DFT results

We ran r²SCAN on In₁₂AgMg₃ in P4/mmm, no. 123 and found that its unscreened free-carrier plasma energy ħω_p is 8.29 eV, its minimum unscreened plasma energy over polarizations is 8.06 eV, its lowest plasmon energy is 11.28 eV, its LSPR quality factor −ε′/ε″ (λ = 633 nm) is 2.4, its solar energy absorption of an opaque layer is 11 % and its visible transmittance T_vis at a film thickness of 10 nm is 15 %.
When Ho₅Si₃B in P6₃/mcm, no. 193 is calculated with r²SCAN, the unscreened free-carrier plasma energy ħω_p is 2.28 eV, the minimum unscreened plasma energy over polarizations is 1.74 eV, the lowest plasmon energy is 15.08 eV, the solar energy absorption of an opaque layer is 49 %, the visible transmittance T_vis at a film thickness of 10 nm is 31 % and the spectral extent of optical hyperbolicity is 0.00 eV.
We ran r²SCAN on Ga₂InTi₃ in P4/mmm, no. 123 and found that its unscreened free-carrier plasma energy ħω_p is 4.24 eV, its minimum unscreened plasma energy over polarizations is 2.41 eV, its lowest plasmon energy is 14.86 eV, its solar energy absorption of an opaque layer is 47 %, its visible transmittance T_vis at a film thickness of 10 nm is 27 % and its spectral extent of optical hyperbolicity is 0.00 eV.
We ran r²SCAN on ZnPd₃Sr₂Sb₄ in P4̄m2, no. 115 and found that its unscreened free-carrier plasma energy ħω_p is 3.69 eV, its minimum unscreened plasma energy over polarizations is 2.51 eV, its lowest plasmon energy is 13.11 eV, its solar energy absorption of an opaque layer is 47 %, its visible transmittance T_vis at a film thickness of 10 nm is 48 % and its spectral extent of optical hyperbolicity is 0.00 eV.
We ran r²SCAN on triiron silicide in Pm3̄n, no. 223 and found that its unscreened free-carrier plasma energy ħω_p is 4.86 eV, its lowest plasmon energy is 20.26 eV, its solar energy absorption of an opaque layer is 39 %, its visible transmittance T_vis at a film thickness of 10 nm is 15 % and its interband ε2 averaged over 800–2500 nm is 29.
We ran r²SCAN on InCu₆Ge in P6̄m2, no. 187 and found that its unscreened free-carrier plasma energy ħω_p is 7.40 eV, its minimum unscreened plasma energy over polarizations is 7.23 eV, its lowest plasmon energy is 13.92 eV, its LSPR quality factor −ε′/ε″ (λ = 633 nm) is 0.93, its solar energy absorption of an opaque layer is 25 % and its visible transmittance T_vis at a film thickness of 10 nm is 30 %.
We ran r2SCAN+rVV10 on AgNTe₂ in Cmmm, no. 65 and found that its unscreened free-carrier plasma energy ħω_p is 4.68 eV, its minimum unscreened plasma energy over polarizations is 0.07 eV, its lowest plasmon energy is 2.95 eV, its spectral width of the transmission window above the plasmon is 0.00 eV, its LSPR quality factor −ε′/ε″ (λ = 633 nm) is 1.5 and its solar energy absorption of an opaque layer is 42 %.
We ran r²SCAN on Y5Zn4In in P4/mmm and found that its unscreened free-carrier plasma energy ħω_p is 3.52 eV, its minimum unscreened plasma energy over polarizations is 2.59 eV, its lowest plasmon energy is 12.64 eV, its solar energy absorption of an opaque layer is 46 %, its visible transmittance T_vis at a film thickness of 10 nm is 24 % and its spectral extent of optical hyperbolicity is 0.00 eV.
We ran r²SCAN on TaHf₂N₄ in Fd3̄m, no. 227 and found that its unscreened free-carrier plasma energy ħω_p is 3.61 eV, its lowest plasmon energy is 15.25 eV, its solar energy absorption of an opaque layer is 61 %, its visible transmittance T_vis at a film thickness of 10 nm is 82 % and its interband ε2 averaged over 800–2500 nm is 6.5.
We ran r²SCAN on Au₂MgCa₂ in P4/mbm, no. 127 and found that its unscreened free-carrier plasma energy ħω_p is 4.99 eV, its minimum unscreened plasma energy over polarizations is 4.74 eV, its lowest plasmon energy is 8.97 eV, its LSPR quality factor −ε′/ε″ (λ = 633 nm) is 1.4, its solar energy absorption of an opaque layer is 27 % and its visible transmittance T_vis at a film thickness of 10 nm is 42 %.
We ran r²SCAN on Rh₂Ni₃La in Cmmm, no. 65 and found that its unscreened free-carrier plasma energy ħω_p is 4.25 eV, its minimum unscreened plasma energy over polarizations is 4.03 eV, its lowest plasmon energy is 9.73 eV, its LSPR quality factor −ε′/ε″ (λ = 633 nm) is 0.48, its solar energy absorption of an opaque layer is 33 % and its visible transmittance T_vis at a film thickness of 10 nm is 20 %.
When InZnPd₂ in P4/mmm, no. 123 is calculated with r²SCAN, the unscreened free-carrier plasma energy ħω_p is 7.20 eV, the minimum unscreened plasma energy over polarizations is 6.91 eV, the lowest plasmon energy is 11.45 eV, the LSPR quality factor −ε′/ε″ (λ = 633 nm) is 0.81, the solar energy absorption of an opaque layer is 29 % and the visible transmittance T_vis at a film thickness of 10 nm is 50 %.
When Sn₅Ir₆B₂ in P6̄2m, no. 189 is calculated with r²SCAN, the unscreened free-carrier plasma energy ħω_p is 3.25 eV, the minimum unscreened plasma energy over polarizations is 2.94 eV, the solar energy absorption of an opaque layer is 49 %, the visible transmittance T_vis at a film thickness of 10 nm is 28 % and the interband ε2 averaged over 800–2500 nm is 30.
We ran r²SCAN on FeScPH in P4/nmm, no. 129 and found that its unscreened free-carrier plasma energy ħω_p is 1.81 eV, its minimum unscreened plasma energy over polarizations is 1.70 eV, its lowest plasmon energy is 18.71 eV, its solar energy absorption of an opaque layer is 49 %, its visible transmittance T_vis at a film thickness of 10 nm is 30 % and its spectral extent of optical hyperbolicity is 0.00 eV.
When Pu₅Si₃ in I4/mcm, no. 140 is calculated with r²SCAN, the unscreened free-carrier plasma energy ħω_p is 1.56 eV, the minimum unscreened plasma energy over polarizations is 0.75 eV, the lowest plasmon energy is 14.26 eV, the solar energy absorption of an opaque layer is 48 %, the visible transmittance T_vis at a film thickness of 10 nm is 22 % and the spectral extent of optical hyperbolicity is 0.00 eV.
We ran r2SCAN+rVV10 on GdSiI in P3̄m1, no. 164 and found that its unscreened free-carrier plasma energy ħω_p is 3.58 eV, its minimum unscreened plasma energy over polarizations is 0.41 eV, its lowest plasmon energy is 16.08 eV, its solar energy absorption of an opaque layer is 53 % and its spectral extent of optical hyperbolicity is 1.15 eV.
We ran r²SCAN on Cu₂BaSb₂ in I4/mmm, no. 139 and found that its unscreened free-carrier plasma energy ħω_p is 2.91 eV, its minimum unscreened plasma energy over polarizations is 2.73 eV, its lowest plasmon energy is 12.47 eV, its solar energy absorption of an opaque layer is 51 %, its visible transmittance T_vis at a film thickness of 10 nm is 32 % and its spectral extent of optical hyperbolicity is 0.00 eV.
When In₂RuSc in Cmcm, no. 63 is calculated with r²SCAN, the unscreened free-carrier plasma energy ħω_p is 3.58 eV, the minimum unscreened plasma energy over polarizations is 3.27 eV, the lowest plasmon energy is 13.67 eV, the solar energy absorption of an opaque layer is 47 %, the visible transmittance T_vis at a film thickness of 10 nm is 20 % and the spectral extent of optical hyperbolicity is 0.00 eV.
We ran r²SCAN on D023 Cu3Zn in I4/mmm and found that its unscreened free-carrier plasma energy ħω_p is 8.24 eV, its minimum unscreened plasma energy over polarizations is 7.37 eV, its lowest plasmon energy is 10.35 eV, its LSPR quality factor −ε′/ε″ (λ = 633 nm) is 5.0, its solar energy absorption of an opaque layer is 16 % and its visible transmittance T_vis at a film thickness of 10 nm is 51 %.
When Ir₂Y₂Si₂C in C2/m, no. 12 is calculated with r²SCAN, the unscreened free-carrier plasma energy ħω_p is 3.17 eV, the minimum unscreened plasma energy over polarizations is 2.46 eV, the lowest plasmon energy is 17.29 eV, the solar energy absorption of an opaque layer is 52 %, the visible transmittance T_vis at a film thickness of 10 nm is 37 % and the spectral extent of optical hyperbolicity is 0.00 eV.
When SnAgBa₂ in Fm3̄m, no. 225 is calculated with r²SCAN, the unscreened free-carrier plasma energy ħω_p is 3.47 eV, the lowest plasmon energy is 8.81 eV, the solar energy absorption of an opaque layer is 54 %, the visible transmittance T_vis at a film thickness of 10 nm is 27 % and the interband ε2 averaged over 800–2500 nm is 6.9.
When RhCo₂CaSi₂ in Imma, no. 74 is calculated with r²SCAN, the unscreened free-carrier plasma energy ħω_p is 3.54 eV, the minimum unscreened plasma energy over polarizations is 2.06 eV, the lowest plasmon energy is 18.97 eV, the LSPR quality factor −ε′/ε″ (λ = 633 nm) is 0.04, the solar energy absorption of an opaque layer is 47 % and the visible transmittance T_vis at a film thickness of 10 nm is 30 %.
When Hg₃Ni₂La₄ in P2/m, no. 10 is calculated with r²SCAN, the unscreened free-carrier plasma energy ħω_p is 3.41 eV, the minimum unscreened plasma energy over polarizations is 2.91 eV, the lowest plasmon energy is 12.07 eV, the LSPR quality factor −ε′/ε″ (λ = 633 nm) is 0.29, the solar energy absorption of an opaque layer is 39 % and the visible transmittance T_vis at a film thickness of 10 nm is 28 %.
When Mg4In2Ga in Immm is calculated with r²SCAN, the unscreened free-carrier plasma energy ħω_p is 5.90 eV, the minimum unscreened plasma energy over polarizations is 3.21 eV, the lowest plasmon energy is 11.65 eV, the LSPR quality factor −ε′/ε″ (λ = 633 nm) is 0.83, the solar energy absorption of an opaque layer is 21 % and the visible transmittance T_vis at a film thickness of 10 nm is 11 %.